Calculated properties

We ran DFT-r2SCAN on CuCs$_2$F$_4$ (#64) (at a temperature of 300 K) and found that its κ$_{ph}$ is 1.3 W/m·K, its isotope-pure lattice thermal conductivity (LTC) is 1.3 W/m·K, its lattice contribution to the thermal conductivity with 100 nm grains is 1.0 W/m·K, its lattice thermal diffusivity (D$_{lat}$) is 0.67 mm²/s, its C$_V$ is 1.94 MJ/(m³ K) and its anharmonic phonon line width in % of frequency (heat-capacity-weighted average) is 5.1. We ran DFT-r2SCAN on Pd$_3$S (#63) and found that its length of lattice vector a is 7.360 Å, its unit-cell parameter b is 5.351 Å, its c is 6.410 Å, its crystallographic density D$_x$ is 9.242 g/cm^3, its mean nearest-neighbour distance is 2.321 Å and its mean interatomic distance between sulfur and its 6 nearest neighbouring atoms is 2.346 Å. In the lab, Pd3S (orthorhombic high-temperature phase, Ama2) shows a density of 9.57 g/cm³ (quenched, X-ray).